DFT results

| compound | space group | functional | result |
|---|---|---|---|
| rhombohedral Mg2SSe | R-3m, no. 166 | PBE | unit cell volume (hexagonal axes) 231.7 Å³; number of formula units Z 3 |
| tetragonal Co3MnFeSe4 | P-42m, no. 111 | r2SCAN | unit cell volume 175.0 Å³; number of atoms in the cell 9; volume per atom 19.44 Å³ |
| rhombohedral AgBiSe2 (silver bismuth diselenide) | R-3m, no. 166 | PBEsol | unit cell volume (hexagonal axes, 12 atoms) 379.8 Å³; volume per atom 31.65 Å³ |
| monoclinic ordered Hf0.5Zr1.5SnS2Se4 | Cm, no. 8 | r2SCAN+D3(BJ) | unit cell volume (36 atoms) 886.8 Å³ |
| rhombohedral Nb3V2Mn7 | R3m, no. 160 | r2SCAN | unit cell volume (hexagonal axes) 504.7 Å³; number of formula units Z 3; volume per atom 14.02 Å³ |
| tetragonal YSnTe | P4/nmm, no. 129 | r2SCAN | unit cell volume 170.0 Å³; number of formula units Z 2 |
| monoclinic ordered W0.25Mo0.75N | C2/m, no. 12 | PBE | unit cell volume (16 atoms) 161.6 Å³ |
| orthorhombic Zr2TiPd3Zn6 | Imm2, no. 44 | r2SCAN+D3(BJ) | unit cell volume (Z = 2) 365.9 Å³; volume per atom 15.24 Å³ |